[HSE06 hybrid DFT] cubic WBaO3 (No. 221): wavenumber of the lowest-lying optical phonon at the Brillouin zone centre (negative if imaginary) = 126.7 cm⁻¹
[DFT (PBEsol)] tetragonal CrTiN (No. 129): wavenumber of the lowest-lying optical phonon at the Brillouin zone centre (negative if imaginary) = 192.3 cm⁻¹
[SevenNet-l3i5+D3(BJ) (machine-learned potential)] orthorhombic BaSnF6 (barium hexafluorostannate) (No. 67): wavenumber of the lowest-lying optical phonon at the Brillouin zone centre (negative if imaginary) = -50.84 cm⁻¹
[PET-OMAD-S (machine-learned potential)] trigonal B2NP (No. 156): wavenumber of the lowest-lying optical phonon at the Brillouin zone centre (negative if imaginary) = 268.7 cm⁻¹
[DFT (PBEsol)] tetragonal Al6RhNi3Nb2 (No. 107): wavenumber of the lowest-lying optical phonon at the Brillouin zone centre (negative if imaginary) = 124.6 cm⁻¹
[GAM] tetragonal Ga5IrLa (No. 123): wavenumber of the lowest-lying optical phonon at the Brillouin zone centre (negative if imaginary) = 87.87 cm⁻¹
[Stillinger-Weber (force field)] tiemannite (mercuric selenide), -1.5% uniaxial strain along [111], other dimensions held: wavenumber of the lowest-lying optical phonon at the Brillouin zone centre (negative if imaginary) = 218.6 cm⁻¹
[DFT (PBEsol)] monoclinic Cd3Ge3S2Se2Te2 (No. 8) (remark: doubtful: differences from other cells or methods may come from unequal k-meshes, smearings or other settings): wavenumber of the lowest-lying optical phonon at the Brillouin zone centre (negative if imaginary) = -48.04 cm⁻¹
[GFN1-xTB (tight binding)] rock-salt indium(III) arsenide, -1% biaxial strain in the (001) plane: wavenumber of the lowest-lying optical phonon at the Brillouin zone centre (negative if imaginary) = 204.6 cm⁻¹
[MACE-MPA-0 (machine-learned potential)] rhombohedral MnW3Ta2 (No. 166), on the lattice of Ta2V3Mn: wavenumber of the lowest-lying optical phonon at the Brillouin zone centre (negative if imaginary) = 93.19 cm⁻¹
[HSE06+D3] monoclinic AgNCO (No. 11), -4.5% uniaxial strain along [100], other dimensions held: wavenumber of the lowest-lying optical phonon at the Brillouin zone centre (negative if imaginary) = 40.29 cm⁻¹
[DFT-LDA] 2H-molybdenum ditelluride, +3.6% shear strain between [11-20] and [0001]: wavenumber of the lowest-lying optical phonon at the Brillouin zone centre (negative if imaginary) = 24.46 cm⁻¹